First-principles data

Crystal, Space group, Case, Theory, Remark, Result
Pt2BaP3, P21/c, electron self-trapping, DFT-r2SCAN, no self-trapped carrier was found, E_trap 0.00 eV
Zn4ScY, Immm, -, DFT-r2SCAN, -, wavelength of the dip in reflectivity 450 nm; reflectance at the dip 36 %
Sn4C2O12P2, P21/c, -, DFT-r2SCAN, -, electric field gradient V_zz at C 3.71 ×10²¹ V/m²; EFG asymmetry (C) 0.30; electric field gradient V_zz at P -1.08 ×10²¹ V/m²; EFG asymmetry (P) 0.65
BiBa4AsO8, Cmmm, -, DFT-r2SCAN, -, V/N 16.7 Å3/atom
aluminum orthovanadate, P63mc, -, DFT-r2SCAN, -, n (E ⊥ c) 1.562; refractive index for polarisation parallel to the c-axis 1.566
Pb3Ti2O7, I4/mmm, -, DFT-r2SCAN, -, effective mass of conduction electrons within the a–b plane 0.50 m0
LuLi3As2, C2/m, -, DFT-PBEsol, -, V/N 16.4 Å3/atom
Mg4VO5, C2/m, start: r²SCAN, spin-polarised G0W0@r2SCAN (with r2SCAN+U's spin-orbit coupling added), -, "QP gap E_g (G0W0/r2SCAN, with spin-orbit interaction) 3.46 eV; conduction band edge spin splitting (r2SCAN+G0W0 with SOC) 0.00 eV; onset of unoccupied d states measured from the conduction band bottom (G0W0+SOC, r2SCAN starting point) 1.36 eV"